Computed values

According to DFT-r2SCAN, orthorhombic Co3Ti3V2 in Immm, #71 has a unit cell volume of 213.2 Å³ and a number of atoms in the cell of 16. According to vdW-DF3-opt2, full-Heusler Co2MnSn has a cell volume V of 209.4 Å³, a number of formula units Z of 4 and a volume per atom of 13.09 Å³.